Calculated properties

With r2SCAN, we obtain for Sc4Cu2AuZn (R-3m) a bare Drude plasma energy of 4.57 eV, a lowest of the three principal unscreened plasma energies of 4.37 eV, a ħω of the lowest plasmon of 12.80 eV, a plasmonic quality factor −ε_1/ε_2 at 633 nm of 0.21, a solar absorptivity of the opaque material of 44 % and a visible light transmittance of a 10 nm film of 47 %.

With r2SCAN+U shifted to the HSE06 gap, we obtain for MgCrSi2O6 (P21/c) a long-wavelength refractive index of 1.69, an electronic part of the relative permittivity (ε_el) of 2.86, a real refractive index (589 nm) of 1.71, a long-wavelength Δn of 0.011, a birefringence value (Δn) at λ = 589 nm of 0.012 and a ν_d of 47.

With r2SCAN, we obtain for MgZnO2 (I-42d) (600 K) a phonon frequency at which cumulative κ_lat reaches 50% of the total of 73 1/cm and a phonon frequency at which cumulative κ_lat reaches 90% of the total of 190 1/cm.

With r2SCAN+U, we obtain for the (001) face of ZrVO4 (P2/c) (O-terminated, with O and ZrV beneath, from the bulk band edges) an E_vac − E_VBM of 6.31 eV.